r²SCAN run on bismuth scandium oxide BiScO3 [Pnma] finished: rms displacement at 298 K (Bi, a) = 0.079 Å, rms displacement at 298 K (Bi, b) = 0.095 Å, rms displacement at 298 K (Bi, c) = 0.077 Å, rms displacement at 298 K (Sc, a) = 0.070 Å, rms displacement at 298 K (Sc, b) = 0.066 Å, rms displacement at 298 K (Sc, c) = 0.070 Å
r²SCAN run on zinc scandium gallium oxide ZnScGaO4 [R3m] finished: rms displacement at 298 K (Zn, c) = 0.076 Å, rms displacement at 298 K (Zn, perpendicular to c) = 0.080 Å, rms displacement at 298 K (Sc, c) = 0.093 Å, rms displacement at 298 K (Sc, perpendicular to c) = 0.062 Å, rms displacement at 298 K (Ga, c) = 0.065 Å, rms displacement at 298 K (Ga, perpendicular to c) = 0.061 Å
r²SCAN run on Ba3LaRhO6 [R-3c] finished: rms displacement at 298 K (O, c) = 0.083 Å, rms displacement at 298 K (O, perpendicular to c) = 0.092 Å
r2SCAN+U run on monoclinic Li2MnO3 finished: rms displacement at 298 K (Li, a) = 0.114 Å, rms displacement at 298 K (Li, b) = 0.108 Å, rms displacement at 298 K (Li, c) = 0.109 Å, rms displacement at 298 K (Mn, a) = 0.052 Å, rms displacement at 298 K (Mn, b) = 0.052 Å, rms displacement at 298 K (Mn, c) = 0.056 Å
r2SCAN+rVV10 run on Ra2H2Te [I4/mmm] finished: rms displacement at 298 K (Ra, c) = 0.118 Å, rms displacement at 298 K (Ra, perpendicular to c) = 0.112 Å, rms displacement at 298 K (H, c) = 0.177 Å, rms displacement at 298 K (H, perpendicular to c) = 0.174 Å, rms displacement at 298 K (Te, c) = 0.138 Å, rms displacement at 298 K (Te, perpendicular to c) = 0.108 Å
r²SCAN run on KBe2(BO3)F2 [R32] finished: rms displacement at 298 K (K, c) = 0.167 Å, rms displacement at 298 K (K, perpendicular to c) = 0.131 Å, rms displacement at 298 K (Be, c) = 0.129 Å, rms displacement at 298 K (Be, perpendicular to c) = 0.076 Å, rms displacement at 298 K (B, c) = 0.132 Å, rms displacement at 298 K (B, perpendicular to c) = 0.063 Å
r²SCAN run on ordered CaSe0.2S0.8 [C2/m] finished: rms displacement at 298 K (S, a) = 0.087 Å, rms displacement at 298 K (S, b) = 0.087 Å, rms displacement at 298 K (S, c) = 0.087 Å
r²SCAN run on In2SiO5 [Pnnm] finished: rms displacement at 298 K (O, a) = 0.091 Å, rms displacement at 298 K (O, b) = 0.083 Å, rms displacement at 298 K (O, c) = 0.090 Å